Calculated properties

Calculations on RbNF₆ (R-3, No. 148) with r2SCAN yield an energy above the convex hull of 256 meV/atom, an E_coh per atom of 2.14 eV/atom and a mass density of 3.28 g/cm^3. Calculations on Ba₂Si₃O₈ (P2₁, No. 4) with r2SCAN yield a F_vib(50 K) of 84 meV/atom, a F_vib(100 K) of 82 meV/atom, a F_vib(200 K) of 71 meV/atom, a F_vib(298 K) of 54 meV/atom, a F_vib(600 K) of -31 meV/atom and a F_vib(1000 K) of -195 meV/atom. With r2SCAN+rVV10 with HSE06 band edges, we obtain for a F atom occupying a Te lattice site in Cd₄TeSe₃ (R3m, No. 160) (in the growth that favours it most) a formation energy in the +1 charge state with the Fermi level at the valence band maximum of 0.01 eV, a formation energy in the 0 charge state with the Fermi level at the valence band maximum of 0.91 eV and a formation energy in the -1 charge state with the Fermi level at the valence band maximum of 1.88 eV. With r2SCAN + spin-orbit coupling, we obtain for CsSnIO₆ (P312, No. 149) a spin splitting of the valence band of 3 meV and a spin splitting of the conduction band of 0.00 meV.